{"formula": "K2SeS4", "sg": "No. 81", "xc": "HSE06+D3", "calculated least direct gap [eV]": 3.00, "calculated band gap with spin-orbit coupling [eV]": 2.98, "density [g/cm³]": 1.96, "energy above competing phases [meV/atom]": 185}
{"formula": "AgInAs2O7", "sg": "No. 15", "xc": "r2SCAN meta-GGA", "nearest neighbours (As–O) [Å]": 1.66, "nearest neighbours (In–O) [Å]": 2.13, "nearest neighbours (Ag–O) [Å]": 2.36}
{"formula": "Hf2MnRu", "sg": "P4/mmm", "xc": "r2SCAN meta-GGA", "resistivity times mean free path along worst axis [×10⁻¹⁶ Ω m²]": 11.9, "spin polarisation of current [%]": 9}
{"formula": "NbPt8", "sg": "No. 139", "case": "(301) surface, slab: large", "xc": "RPBE", "adsorption energy of S by RPBE [eV]": -1.63}
{"formula": "amorphous Sb24Ge10Se66", "xc": "r²SCAN+rVV10", "remark": "a learned potential made the glass; this method failed its lab check; its conductivities tend to be low", "Allen-Feldman thermal conductivity (100 K) [W/(m K)]": 0.135, "Allen-Feldman thermal conductivity (150 K) [W/(m K)]": 0.142, "Allen-Feldman thermal conductivity (200 K) [W/(m K)]": 0.145, "Allen-Feldman thermal conductivity (250 K) [W/(m K)]": 0.147, "Allen-Feldman thermal conductivity (400 K) [W/(m K)]": 0.149, "Allen-Feldman thermal conductivity (500 K) [W/(m K)]": 0.149}
{"formula": "Gd3AgSiS7", "sg": "No. 173", "xc": "r2SCAN meta-GGA", "field gradient Vzz (Ag) [×10²¹ V/m²]": 16.8, "field gradient's asymmetry (Ag)": 0.00, "field gradient Vzz (Gd) [×10²¹ V/m²]": -9.66, "field gradient's asymmetry (Gd)": 0.61, "quadrupole coupling size (Gd) [MHz]": 297, "highest NQR line (Gd) [MHz]": 157}
{"formula": "TaNb2Mo3", "sg": "No. 35", "case": "(100) surface, 9.6-Å-thick slab", "xc": "r²SCAN+SOC", "work function [eV]": 3.70}
{"formula": "Si2Bi2Se", "sg": "No. 10", "xc": "r²SCAN+rVV10", "formation energy [eV per atom]": -0.10}
{"formula": "K2PrCl5", "sg": "No. 62", "case": "T/K = 300", "xc": "r²SCAN+rVV10", "cubic forces at classical thermal displacements percent of harmonic": 25, "four phonon percent of heat carrying phonons scattering": 11, "tunnelling percent of conductivity": 31}
{"formula": "MgPt3B", "sg": "No. 166", "xc": "r2SCAN meta-GGA", "remark": "metallic, and in good metals electrons carry most of the heat", "bulk over shear modulus": 2.63, "longitudinal sound speed [km/s]": 4.21, "transverse sound speed [km/s]": 2.12, "mean sound speed [km/s]": 2.37, "Debye temperature [K]": 289, "minimum lattice thermal conductivity [W/(m K)]": 0.79}
{"formula": "TaPd6Te", "sg": "No. 123", "xc": "r2SCAN meta-GGA", "remark": "metallic, and in good metals electrons carry most of the heat", "bulk over shear modulus": 3.80, "longitudinal sound speed [km/s]": 4.18, "transverse sound speed [km/s]": 1.84, "mean sound speed [km/s]": 2.08, "Debye temperature [K]": 245, "minimum lattice thermal conductivity [W/(m K)]": 0.68}
{"formula": "GaTiO", "sg": "No. 129", "xc": "HSE06 hybrid DFT", "remark": "without LO-TO splitting", "highest zone-center phonon [cm⁻¹]": 834}
{"formula": "ordered MgTe0.75S0.25", "sg": "No. 156", "xc": "r²SCAN+rVV10", "largest coupling of a longitudinal thickness vibration [%]": 4.0, "largest longitudinal piezoelectric strain coefficient [pC/N]": 10.8, "largest longitudinal piezoelectric stress coefficient [C/m²]": 0.44, "largest transverse coefficient e31,f of a clamped film [C/m²]": 0.34, "largest longitudinal piezoelectric voltage coefficient [mV m/N]": 144.1, "largest harvesting figure e31,f²/ε [GPa]": 1.6}
{"formula": "MgRuSbO6", "sg": "No. 102", "xc": "r2SCAN meta-GGA", "mean on site force constant (Mg) [N/m]": 175, "mean on site force constant (Ru) [N/m]": 568, "mean on site force constant (Sb) [N/m]": 512, "mean on site force constant (O) [N/m]": 237}
{"formula": "In2Ga9Al", "sg": "No. 123", "xc": "r2SCAN meta-GGA", "reflectance (450 nm) [%]": 89, "reflectance (550 nm) [%]": 89, "reflectance (633 nm) [%]": 89, "reflectance (650 nm) [%]": 88}
{"formula": "La2CeYN4", "sg": "No. 10", "xc": "r2SCAN meta-GGA", "permittivity at 633 nm (ε1)": 6.4, "permittivity at 633 nm (ε2)": 2.1}